Simulation summary

- BiNaF6 [R-3]: DFT (r2SCAN) D_calc 4.60 g/cm^3, energy above the convex hull of competing phases -79 meV atom⁻¹, cohesive energy (E_coh) 3.42 eV per atom
- RuMg2H6 [Fm-3m]: DFT (PBE) D_calc 3.54 g/cm^3, energy above the convex hull of competing phases -73 meV atom⁻¹, cohesive energy (E_coh) 2.93 eV per atom
- YBaS2 [P6_3/mmc]: DFT (r2SCAN) D_calc 4.65 g/cm^3, energy above the convex hull of competing phases 33 meV atom⁻¹, cohesive energy (E_coh) 5.33 eV per atom, Fermi-level density of states 0.43 per eV per atom
- NiCo3Zr2 [R-3m]: DFT (r2SCAN) D_calc 8.26 g/cm^3, energy above the convex hull of competing phases 36 meV atom⁻¹, cohesive energy (E_coh) 5.30 eV per atom, Fermi-level density of states 0.86 per eV per atom
- Mn4Ba3O9 [P-6m2]: r²SCAN+U D_calc 6.00 g/cm^3
- GdReH4 [Cmcm]: DFT (r2SCAN) D_calc 10.29 g/cm^3, energy above the convex hull of competing phases 150 meV atom⁻¹, cohesive energy (E_coh) 3.78 eV per atom
- BeSbF5 [P1]: r²SCAN+rVV10 D_calc 3.93 g/cm^3, energy above the convex hull of competing phases 19 meV atom⁻¹, cohesive energy (E_coh) 4.51 eV per atom
- TiTa2Te6 [P-31m]: r²SCAN+rVV10 D_calc 7.94 g/cm^3, energy above the convex hull of competing phases 26 meV atom⁻¹, cohesive energy (E_coh) 4.60 eV per atom, Fermi-level density of states 0.61 per eV per atom
- ZnIr4B3 [Amm2]: DFT (PBE) D_calc 15.37 g/cm^3, energy above the convex hull of competing phases -19 meV atom⁻¹, cohesive energy (E_coh) 6.41 eV per atom, Fermi-level density of states 0.30 per eV per atom
- Ca2O [R-3m]: DFT (r2SCAN) D_calc 2.49 g/cm^3, cohesive energy (E_coh) 4.30 eV per atom, Fermi-level density of states 0.159 per eV per atom
- PdMg5O4 [R-3m]: DFT (PBE) D_calc 4.36 g/cm^3, energy above the convex hull of competing phases 100 meV atom⁻¹, cohesive energy (E_coh) 4.56 eV per atom, Fermi-level density of states 0.10 per eV per atom
- BeTiGe [P6_3/mmc]: DFT (r2SCAN) D_calc 5.40 g/cm^3, cohesive energy (E_coh) 4.58 eV per atom, Fermi-level density of states 0.22 per eV per atom